Simulation summary

crystal, symmetry, functional, remark, net spin moment [μB/atom]
orthorhombic NdMg5PdPt2, Amm2, r²SCAN, 4f moments left out, 0.0